First-principles data

Calculations on Cs2UO2Cl4 in C2/m with r2SCAN and r2SCAN+rVV10 yield a highest polar longitudinal frequency of 938 cm-1.

Calculations on LaYO3 in C2 with DFT (r2SCAN) yield a highest polar longitudinal frequency of 580 cm-1.